First-principles data

cubic inverse perovskite Ca3GeO, small hole polaron; r2SCAN (remark: no self-trapped carrier was found); polaron binding energy: 0.00 eV